DFT results

Li12In4AsP7 (space group C2) was studied in DFT (r2SCAN), where its atomic volume equals 18.3 Å³/atom. Ge1 Li2 Te2 (space group P-3m1, trigonal) was studied in r2SCAN+rVV10 (remark: without LO-TO splitting), where its highest phonon wavenumber at q = 0 (without LO–TO splitting) equals 357 1/cm.